Simulation summary

* Ga<sub>2</sub>AlN<sub>3</sub> in P3m1, uniaxially strained by +1% along [0001]: vdW-DF3-opt1 volume 11.2 Å³ per atom
* TlCaSeBr in R3m: r2SCAN + spin-orbit coupling valence spin splitting 8 meV, valence spin splitting coefficient α 0.16 eV Å, conduction spin splitting 590 meV
* Ba2NdSbO6 in R-3, N on O's site: r2SCAN with HSE06 band edges (remark: further charges may be stable) unpaired electrons (charge +3) 0.00, unpaired electrons (charge +2) 1, unpaired electrons (charge 0) 1, unpaired electrons (charge -1) 0.00
* TaFeIrPt in Pmmm: r²SCAN site moments (Ta) -0.41 μB, site moments (Fe) 2.61 μB, site moments (Ir) 0.08 μB, site moments (Pt) 0.03 μB
* Cu<sub>2</sub>Ga<sub>2</sub>STe<sub>3</sub> in C2, +5.4% shear, axes [100] and [010]: HSE lowest optical phonon at the zone centre (negative if imaginary) 60.96 cm⁻¹
* MgMnTeO<sub>6</sub> in P312: r2SCAN+U distance to the next valence band of its spin 0.16 eV
* Au<sub>5</sub>Sn<sub>2</sub> in P4/mmm: MACE-MPA-0 (machine-learned potential) lowest optical phonon at the zone centre (negative if imaginary) 31.04 cm⁻¹
* chalcopyrite lithium indium telluride, gap: G0W0, wavelength: 589, thickness: 500: r2SCAN+rVV10 with independent particles and G0W0's gap, at long wavelengths long-wave refractive index by independent particles 2.48, long-wave birefringence by independent particles 0.003
* W<sub>2</sub>IrB<sub>2</sub> in Immm: r²SCAN nearest neighbours (B–B) 1.78 Å, nearest neighbours (Ir–B) 2.19 Å, nearest neighbours (W–B) 2.34 Å
* LaEuCuO<sub>4</sub> in I4mm: r²SCAN electron density of states mass 2.4 m_e, effective density of conduction states at 300 K 9.6e+19 per cm³, distance to the next conduction band of its spin 0.37 eV, hole mass 1.3 m_e, hole density of states mass 3.0 m_e, effective density of valence states at 300 K 1.3e+20 per cm³
* Mg3Pd in Pnma: r²SCAN electrons per atom (filled shells, Pd 4d) 9.7, band centre from the Fermi level (filled shells, Pd 4d) -3.37 eV
* C<sub>3</sub>Sb<sub>4</sub> in P-43m: r2SCAN+rVV10 formation energy 0.99 eV per atom